{"formula": "Sr2CdSbP", "sg": "Cmc21", "xc": "HSE", "computed VBM–CBM gap [eV]": 0.99}
{"formula": "TaNb4Mo", "sg": "Cmmm, no. 65", "case": "-1% uniaxial strain parallel to [100]", "xc": "HSE", "computed VBM–CBM gap [eV]": 0.00}
{"formula": "Li2Sn2S3", "sg": "C2/m", "xc": "r²SCAN", "computed VBM–CBM gap [eV]": 0.57}
{"formula": "LiCrV(P2O7)2", "sg": "P1, no. 1", "xc": "HSE", "computed VBM–CBM gap [eV]": 2.48}